r²SCAN run on iridium aluminum silicide (Ir4Al3Si) [I4/mmm] finished: volume of the conventional unit cell (Z = 2) = 213.9 Å³
r²SCAN+rVV10 run on SiTeO5 [I-4] finished: volume of the conventional unit cell = 149.4 Å³, number of atoms in the cell = 14
r²SCAN run on intermetallic MnFe3 [P63/mmc] finished: volume of the conventional unit cell (8 atoms) = 104.3 Å³
r²SCAN run on lithium barium nitride (LiBaN) [P42/mmc] finished: volume of the conventional unit cell = 123.3 Å³, number of formula units Z = 2
r²SCAN run on Ba2Ca(HPO4)2(H2PO4)2 [P21/c] finished: volume of the conventional unit cell (58 atoms) = 682.1 Å³
r²SCAN run on intermetallic Sr2Ag4Ga3Sn [P-4m2] finished: volume of the conventional unit cell (Z = 1) = 227.0 Å³, volume per atom = 22.70 Å³
Stillinger-Weber (force field) run on Cd4HgSSe4 [R3m] finished: volume of the conventional unit cell (hexagonal axes) = 815.5 Å³, number of atoms in the cell = 30, volume per atom = 27.18 Å³
r²SCAN run on SiGe [Imm2] finished: volume of the conventional unit cell = 180.2 Å³, number of atoms in the cell = 8
r²SCAN run on Na4Sr4Ti3GeRu4O24 [P-43m] finished: volume of the conventional unit cell (Z = 1) = 459.2 Å³
PBE0 run on orthorhombic palladium diselenide [Pbca] finished: volume of the conventional unit cell (Z = 4) = 297.7 Å³
PET-OMat-S (machine-learned potential) run on IrCoGe2Si2 [C2/m] finished: volume of the conventional unit cell (12 atoms) = 183.8 Å³
HSE03 run on SrZnSn [P-6m2] finished: volume of the conventional unit cell = 87.28 Å³, number of atoms in the cell = 3
HSE06 run on intermetallic Ti2Co3Al [R-3m] finished: volume of the conventional unit cell (hexagonal axes, Z = 3) = 223.9 Å³, volume per atom = 12.44 Å³
vdW-DF2 run on intermetallic TaNiRh [C2] finished: volume of the conventional unit cell = 91.87 Å³, number of formula units Z = 2, volume per atom = 15.31 Å³
r²SCAN+rVV10 run on KLa2GdO4I2 [P4/mmm] finished: volume of the conventional unit cell = 230.9 Å³, number of atoms in the cell = 10
GGA-PBE run on intermetallic La3Ni8Sn4 [P63mc] finished: volume of the conventional unit cell (Z = 2) = 544.8 Å³
MACE-MPA-0 (machine-learned potential) run on yttrium tantalum niobium oxide (Y2TaNbO8) [P1] finished: volume of the conventional unit cell (12 atoms) = 148.8 Å³
PET-OMat-S (machine-learned potential) run on intermetallic PtPdAgGa [P4mm] finished: volume of the conventional unit cell = 62.91 Å³, number of formula units Z = 1
LDA run on Heusler LuPd2In [Fm-3m] finished: volume of the conventional unit cell (Z = 4) = 280.1 Å³
GGA-PBEsol run on BaSr3Br4I4 [I4mm] finished: volume of the conventional unit cell = 820.8 Å³, number of formula units Z = 2
GGA-PBEsol run on intermetallic MoCr5 [C2/m] finished: volume of the conventional unit cell = 142.9 Å³, number of formula units Z = 2
GGA-PBE run on Cr2PSe3Br3 [Cc] finished: volume of the conventional unit cell = 947.2 Å³, number of atoms in the cell = 36
MACE-MPA-0 (machine-learned potential) run on SnGeO4 [Cmmm] finished: volume of the conventional unit cell (12 atoms) = 133.5 Å³
r²SCAN run on tantalum cobalt arsenide (TaCoAs) [Pnma] finished: volume of the conventional unit cell = 165.4 Å³, number of formula units Z = 4